DFT results

Calculations on a randomly mixed alloy of Ta2V0.5Ni0.5O6 (No. 136) with r2SCAN+U yield a mean absolute spin magnetic moment within Ni atomic spheres of 1.72 μB and a mean absolute spin magnetic moment within V atomic spheres of 2.13 μB.
With r2SCAN, we obtain for a random alloy of Ce0.25La0.75Fe2P2 (I4/mmm) a mean absolute spin magnetic moment within Ce atomic spheres of 0.99 μB and a mean absolute spin magnetic moment within Fe atomic spheres of 2.33 μB.
With r2SCAN+U, we obtain for a random alloy of FeGaO3 (R-3c) a mean absolute spin magnetic moment within Fe atomic spheres of 3.92 μB and a mean absolute spin magnetic moment within O atomic spheres of 0.07 μB.